According to TM, a neutral Mo-on-W antisite in WMoRh2 [I4/mmm] (32-atom cell, from the pure elements) (remark: doubtful: it includes the strain energy of another functional's geometry) has a defect formation enthalpy ΔHf of -0.05 eV.